Computed values

formula & symmetry & functional & result \\
\hline
Al$_{15}$Ti$_8$IrO$_{40}$ & No. 1 & HSE & unit-cell volume (64 atoms) 654.1 Å³ \\
TaPd$_8$ & No. 139 & LDA & unit-cell volume 258.8 Å³; number of formula units Z 2 \\
OsIrSiP$_7$ & No. 7 & r²SCAN & unit-cell volume (20 atoms) 314.8 Å³ \\
Sn$_2$Ge$_5$Si & No. 39 & GFN1-xTB (tight binding) & unit-cell volume 820.7 Å³; number of atoms in the cell 32 \\
Mg$_3$RhCu$_2$In$_3$ & No. 189 & GGA-PBEsol & unit-cell volume 159.7 Å³; number of atoms in the cell 9 \\
YZrRh & Pmmn & r²SCAN & unit-cell volume 134.1 Å³; number of atoms in the cell 6; volume per atom 22.35 Å³ \\
NiPdSn$_8$ & No. 21 & GGA-PBEsol & unit-cell volume (20 atoms) 457.7 Å³ \\
NiO & No. 166 & SevenNet-0 (machine-learned potential) & unit-cell volume (hexagonal axes, 6 atoms) 56.47 Å³ \\
Pd$_5$Ga$_6$ & No. 71 & r²SCAN & unit-cell volume (22 atoms) 336.4 Å³; volume per atom 15.29 Å³ \\
Mn$_2$MoN & No. 187 & N12 & unit-cell volume 41.31 Å³; number of formula units Z 1 \\
CsRbAu$_2$Se$_2$ & No. 38 & GGA-PBEsol & unit-cell volume 404.6 Å³; number of atoms in the cell 12 \\
NaTmO$_2$ & No. 141 & SevenNet-0 (machine-learned potential) & unit-cell volume 212.8 Å³; number of atoms in the cell 16 \\
Zr$_4$CS$_5$ & No. 12 & r²SCAN & unit-cell volume (Z = 2) 389.6 Å³ \\
FeNi$_3$ & No. 47 & GGA-PBEsol & unit-cell volume (4 atoms) 42.35 Å³ \\
zinc-blende GaP & F-43m & PET-OMAD-S (machine-learned potential) & unit-cell volume 160.8 Å³; number of atoms in the cell 8; volume per atom 20.10 Å³ \\
Y$_2$TaMoCSi$_2$ & No. 8 & PET-OMat-S (machine-learned potential) & unit-cell volume 253.0 Å³; number of formula units Z 2 \\
Ta$_2$CoRu & No. 225 & r²SCAN & unit-cell volume (16 atoms) 243.2 Å³ \\
CaPbTi$_2$O$_6$ & No. 99 & LDA & unit-cell volume (10 atoms) 116.4 Å³; volume per atom 11.64 Å³ \\
YPtSb & No. 216 & optB88-vdW & unit-cell volume (12 atoms) 293.5 Å³ \\
Co$_2$Si & No. 194 & r²SCAN & unit-cell volume 62.07 Å³; number of atoms in the cell 6; volume per atom 10.34 Å³ \\
Hg$_3$O$_2$ & No. 155 & r²SCAN+D4 & unit-cell volume (hexagonal axes, 15 atoms) 285.6 Å³ \\
Ti$_4$SnGeO$_{12}$ & No. 21 & rigid-ion Morse (force field) & unit-cell volume 703.2 Å³; number of atoms in the cell 36 \\
Cs$_2$RbLaF$_6$ & No. 14 & GGA-PBE & unit-cell volume 502.2 Å³; number of formula units Z 2 \\
GaAl$_4$PSb$_4$ & No. 160 & HISS & unit-cell volume (hexagonal axes, 30 atoms) 810.8 Å³; volume per atom 27.03 Å³ \\